Within r2SCAN meta-GGA, MgInCr₄Se₈(111) (space group F-43m) (In-terminated, with 3 Se beneath) is found to have a work function of 5.26 eV. Within GGA-PBEsol, HfTaNb₄N₆ (space group P-6m2) is found to have a volume of 10.6 Å³ per atom. PdCuAu₂ (space group Fm-3m) was studied in r2SCAN meta-GGA, where its unscreened plasma energy of free electrons equals 7.18 eV, its plasmonic quality −ε1/ε2 at 633 nm equals 0.66, its sunlight absorbed by an opaque piece equals 30 %, its daylight through a 10 nm film equals 34 % and its mean interband ε2 from 800 to 2500 nm equals 14. Ti₂Pt₂NiCuZn₂ (space group P-4m2) was studied in HSE06 hybrid DFT, where its density of states within about 0.2 eV of the Fermi level equals 0.560 states/eV per atom.